Simulation summary

r2SCAN predicts that Ca2Fe2O5 (space group Cc) has a total magnetic moment per formula unit of 0.00 Bohr magnetons.

r2SCAN gives DyPdCu₄ (space group F4̄3m) (remark: 4f moments left out) a magnetic moment of 0.00 μB/formula unit.

r2SCAN predicts that Ti₂Ni₃Zn (space group P3̄m1) has a total magnetic moment per formula unit of 0.00 μB.

r2SCAN gives Ti₂IrBe (space group F4̄3m) a net magnetic moment of 1.0 μB per formula unit.

r2SCAN predicts that MnCoIr₂ (space group P4/mmm) has a net moment per formula unit of 1.97 μB.

r²SCAN+rVV10 predicts that Hg₄CdS₅ (space group P3m1) has a magnetic moment per formula unit of 0.00 μB.

rVV10 gives Mn2SbPSe6 (space group R3) (remark: another spin order may be lower) a total magnetic moment per formula unit of 8.0 μB.

r2SCAN predicts that Cs₂CdSnO₄ (space group I4̄) has a total spin moment of 0.00 μB/formula unit.